DFT results

triclinic TaNbW2Mo8 (P-1, no. 2) | GGA-PBEsol | longitudinal sound velocity vl (polycrystalline): 5.952 km s⁻¹ | polycrystalline transverse sound velocity: 3.172 km s⁻¹ | θD from the mean sound velocity: 421.2 K
ZnHg3Te4 (P-43m) | GGA-PBEsol | longitudinal sound velocity vl (polycrystalline): 2.950 km s⁻¹ | polycrystalline transverse sound velocity: 1.449 km s⁻¹ | θD from the mean sound velocity: 151.5 K